## orthorhombic calcium metaniobate (CaNb2O6) (Pbcn, no. 60)
DFT (r2SCAN) results
mean linear thermal expansion (1000 K): 10.2 ppm/K

## orthorhombic dinickel silicide (Ni2Si) (Pnma, no. 62)
DFT (r2SCAN) results
mean linear thermal expansion (1000 K): 12.1 ppm/K
mean linear thermal expansion (1300 K): 12.1 ppm/K

## L12 Ni3Cu
DFT (r2SCAN) results
mean linear thermal expansion (1000 K): 13.6 ppm/K
mean linear thermal expansion (1300 K): 13.9 ppm/K

## chalcopyrite-type zinc germanium phosphide
DFT (r2SCAN) results
mean linear thermal expansion (100 K): 2.2 ppm/K
mean linear thermal expansion (200 K): 5.2 ppm/K
mean linear thermal expansion (300 K): 6.4 ppm/K
mean linear thermal expansion (400 K): 6.9 ppm/K
mean linear thermal expansion (500 K): 7.2 ppm/K
mean linear thermal expansion (700 K): 7.4 ppm/K
experimental value: linear thermal expansion coefficient = 5 10⁻⁶/K (tetragonal, single crystal, along c)